Computed values

We ran r²SCAN+rVV10 with HSE06 band edges on a C-site vacancy (V_C) in C₂₂H₁₂N₄ (#2) (chemical potentials from equilibrium with the compound's decomposition products, position 2i, (x, y, z) = (0.04, 0.71, 0.53)) and found that its formation energy with Fermi level in mid gap is 0.32 eV. We ran r²SCAN with HSE06 band edges on a Cl dopant on an O site (Cl_O) in Sc(TeO₃)F (#52) (at (0.05, 0.16, 0.35), Wyckoff 8e, for the growth condition that minimizes the defect's E_f) and found that its formation energy with Fermi level in mid gap is 1.69 eV.